| compound | space group | theory | remark | magnetic moment [μB/formula unit] |
|---|---|---|---|---|
| La5Rh2Ag | I4/mcm | r2SCAN | - | 1.09 |
| Ni2Pd7Sb | C2/m | r2SCAN | the magnetic order is undecided | 2.85 |
| Li$_{2}$MgS$_{4}$Sn | P4$_{1}$22 | r2SCAN | - | 0.00 |
| KO$_{5}$Sr$_{2}$V | I4/mcm | PBEsol | - | 0.00 |
| thulium sesquisulfide (Tm$_{2}$S$_{3}$) | Pnma | r2SCAN | 4f moments left out | 0.00 |
| Cr$_{5}$MgS$_{8}$ | I$\bar{4}$m2 | r2SCAN | - | 16.00 |
| Ba$_{3}$Bi$_{4}$Sn$_{3}$ | C2/m | r2SCAN | - | 0.00 |
| BCo$_{2}$LiS$_{4}$ | Pmn2$_{1}$ | r2SCAN | - | 0.00 |